DFT results

BaGaGeH (P3m1) | r2SCAN with spin–orbit coupling (remark: The undoped crystal's own electrons and holes change the coefficient by 10 μV/K or more up to 10¹⁸ per cm³ at 600 K and up to 10¹⁹ at 900 K, and the second set's often at heavier doping and lower temperature too. Those values, of which some even have their sign reversed, hang on the gap, and on giving electrons and holes the same relaxation time. r2SCAN usually makes a gap too narrow. HSE06 gives these bands a gap of 0.81 eV) | undoped a-axis Seebeck coefficient at room temperature: -683 μV/K | undoped a-axis Seebeck coefficient at 600 K: -378 μV/K | undoped a-axis Seebeck coefficient at 900 K: -276 μV/K | intrinsic c-axis thermopower at room temperature: -397 μV/K | intrinsic c-axis thermopower at 600 K: -148 μV/K | intrinsic c-axis thermopower at 900 K: -125 μV/K